Compound & Symmetry & Theory & Remark & Result \\
\hline
Sr$_2$NiFeO$_6$ & Fm-3m, no. 225 & DFT (r2SCAN) & - & volume of the unit cell 439.2 Å³; number of formula units Z 4; volume per atom 10.98 Å³ \\
Ba$_3$Ta$_2$O$_7$ & I4/mmm, no. 139 & DFT (r2SCAN) & - & volume of the unit cell (Z = 2) 361.2 Å³ \\
B20 manganese silicide & - & hybrid DFT (HSE06) & doubtful & volume of the unit cell (8 atoms) 100.7 Å³ \\
MgAu$_2$Zn & P6$_3$/mmc, no. 194 & DFT (r2SCAN) & - & volume of the unit cell (8 atoms) 142.8 Å³ \\
BiOAt & R-3m, no. 166 & r²SCAN+rVV10 & - & volume of the unit cell (hexagonal axes) 475.0 Å³; number of atoms in the cell 18 \\
In2Ga2AlP5 & R3m & DFT (PBEsol) & - & volume of the unit cell (hexagonal axes) 666.7 Å³; number of atoms in the cell 30 \\
SrBeSbH & P3m1, no. 156 & DFT (PBEsol) & - & volume of the unit cell 73.56 Å³; number of formula units Z 1; volume per atom 18.39 Å³ \\
Ag$_2$BeSiS$_4$ & I-4, no. 82 & hybrid DFT (HSE06) & - & volume of the unit cell 307.0 Å³; number of formula units Z 2 \\
Cd$_2$AuGaTe$_4$ & I-42m, no. 121 & r²SCAN+rVV10 & - & volume of the unit cell 511.4 Å³; number of formula units Z 2; volume per atom 31.96 Å³ \\
OsFeNi2B4 & Pm & DFT (PBE) & - & volume of the unit cell (Z = 1) 68.32 Å³ \\
HgZnS$_2$ & R3m, no. 160 & DFT (PBE) & - & volume of the unit cell (hexagonal axes, 12 atoms) 280.1 Å³ \\
MgNi$_2$Ga & Fm-3m, no. 225 & DFT-LDA & - & volume of the unit cell (16 atoms) 192.4 Å³ \\
Chevrel-phase LiMo$_6$Se$_8$ & - & DFT (PBEsol) & - & volume of the unit cell (hexagonal axes, 45 atoms) 885.3 Å³ \\
Hg$_2$Zn$_4$S$_2$Te$_3$Se & Cm, no. 8 & MACE-MPA-0 (machine-learned potential) & - & volume of the unit cell (24 atoms) 667.0 Å³; volume per atom 27.79 Å³ \\
W$_2$MoSi$_6$ & C222, no. 21 & PET-OMAD-S (machine-learned potential) & - & volume of the unit cell 239.1 Å³; number of atoms in the cell 18; volume per atom 13.28 Å³ \\
PtTiF$_7$ & P-1, no. 2 & r²SCAN+rVV10 & - & volume of the unit cell 235.4 Å³; number of atoms in the cell 18; volume per atom 13.08 Å³ \\